Crystal, Symmetry, System, Functional, Result
vanadium dibromide, P-3m1, at a temperature of 300 K, r2SCAN+U+rVV10, "median velocity of phonons carrying heat along the worst-conducting direction 1.1 km s⁻¹; median phonon lifetime (heat-carrying modes, minimum-κ direction) 26 ps"
VS3, P21/m, at a temperature of 300 K, r2SCAN+rVV10, "median phonon group velocity (heat-carrying modes, κ_max direction) 2.9 km s⁻¹; median lifetime of heat-carrying phonons along the direction of highest thermal conductivity 7.4 ps"
GeOSe, P21/c, at 300 K, r2SCAN+rVV10, median speed of heat-carrying phonons 1.8 km s⁻¹
ScUS3, Cmcm, at a temperature of 600 K, DFT-r2SCAN, "median velocity of phonons carrying heat along the worst-conducting direction 2.1 km s⁻¹; median phonon lifetime (heat-carrying modes, minimum-κ direction) 19 ps"
LaHBr2, P63/mmc, at a temperature of 300 K, r2SCAN+rVV10, "median velocity of phonons carrying heat along the worst-conducting direction 1.2 km s⁻¹; median phonon lifetime (heat-carrying modes, minimum-κ direction) 41 ps"
KBe2(BO3)F2, R32, at 300 K, DFT-r2SCAN, "median phonon group velocity (heat-carrying modes, κ_max direction) 3.2 km s⁻¹; median lifetime of heat-carrying phonons along the direction of highest thermal conductivity 1.1 ps"
Bi2OSe2, Cmc21, at 300 K, r2SCAN+rVV10, "median phonon group velocity (heat-carrying modes, κ_max direction) 1.3 km s⁻¹; median lifetime of heat-carrying phonons along the direction of highest thermal conductivity 5.8 ps"
aluminium monoselenide, C2/m, at a temperature of 600 K, r2SCAN+rVV10, "median phonon group velocity (heat-carrying modes, κ_max direction) 1.8 km s⁻¹; median lifetime of heat-carrying phonons along the direction of highest thermal conductivity 7.8 ps"
BaFeRhO6, P312, at 600 K, r2SCAN+U, "median velocity of phonons carrying heat along the worst-conducting direction 1.9 km s⁻¹; median phonon lifetime (heat-carrying modes, minimum-κ direction) 5.9 ps"
ZnWN2, P63mc, at a temperature of 600 K, DFT-r2SCAN, "median velocity of phonons carrying heat along the worst-conducting direction 2.7 km s⁻¹; median phonon lifetime (heat-carrying modes, minimum-κ direction) 8.1 ps"
zirconium pentatelluride, Cmcm, at a temperature of 300 K, r2SCAN+rVV10, "median velocity of phonons carrying heat along the worst-conducting direction 1.4 km s⁻¹; median phonon lifetime (heat-carrying modes, minimum-κ direction) 68 ps"
PdSO3, P21/m, at 300 K, r2SCAN+rVV10, median speed of heat-carrying phonons 3.3 km s⁻¹
Ba2ScGaS5, Cmc21, at a temperature of 600 K, r2SCAN+rVV10, "median phonon group velocity (heat-carrying modes, κ_max direction) 1.6 km s⁻¹; median lifetime of heat-carrying phonons along the direction of highest thermal conductivity 4.2 ps"
zirconium trisulphide, P21/m, at a temperature of 600 K, r2SCAN+rVV10, "median phonon group velocity (heat-carrying modes, κ_max direction) 2.8 km s⁻¹; median lifetime of heat-carrying phonons along the direction of highest thermal conductivity 8.4 ps"
alpha-anhydrous magnesium chloride, R-3m, at a temperature of 300 K, r2SCAN+rVV10, "median velocity of phonons carrying heat along the worst-conducting direction 1.9 km s⁻¹; median phonon lifetime (heat-carrying modes, minimum-κ direction) 17 ps"
PrV2O6(IO3), Pbcm, at a temperature of 300 K, DFT-r2SCAN, "median velocity of phonons carrying heat along the worst-conducting direction 1.7 km s⁻¹; median phonon lifetime (heat-carrying modes, minimum-κ direction) 8.6 ps"
cupric selenate, C2/c, at a temperature of 600 K, DFT-r2SCAN, "median phonon group velocity (heat-carrying modes, κ_max direction) 2.4 km s⁻¹; median lifetime of heat-carrying phonons along the direction of highest thermal conductivity 5.2 ps"
europium hydride bromide, P4/nmm, at a temperature of 300 K, DFT-r2SCAN, "median phonon group velocity (heat-carrying modes, κ_max direction) 1.3 km s⁻¹; median lifetime of heat-carrying phonons along the direction of highest thermal conductivity 7.5 ps"
CsCuO2, Cmcm, at 300 K, DFT-r2SCAN, "median velocity of phonons carrying heat along the worst-conducting direction 1.1 km s⁻¹; median phonon lifetime (heat-carrying modes, minimum-κ direction) 11 ps"
HgZnS2, Pmc21, at 300 K, DFT-r2SCAN, "median velocity of phonons carrying heat along the worst-conducting direction 1.0 km s⁻¹; median phonon lifetime (heat-carrying modes, minimum-κ direction) 13 ps"
Zn2(BO3)(OH), P21, at a temperature of 300 K, DFT-r2SCAN, median speed of heat-carrying phonons 2.7 km s⁻¹
strontium mononitride, C2/m, at a temperature of 300 K, DFT-r2SCAN, median velocity of phonons carrying heat along the worst-conducting direction 1.8 km s⁻¹
molybdenum sulfoselenide, P-6m2, at a temperature of 300 K, r2SCAN+rVV10, "median velocity of phonons carrying heat along the worst-conducting direction 1.5 km s⁻¹; median phonon lifetime (heat-carrying modes, minimum-κ direction) 96 ps"